Calculated properties

compound  symmetry  functional  result
Lu2ZnS4  Fd-3m  a fit to the RPA's screening (on r²SCAN's bands)  inverse screening length 1.30 Å⁻¹
FeSc2TiO6  P1  r²SCAN+U shifted to the HSE06 gap  n(589 nm) at 26° from c 2.24; index of refraction at 27° to the b-axis for a wavelength of 589 nm 2.30; n(589 nm) at 44° from the a axis 2.31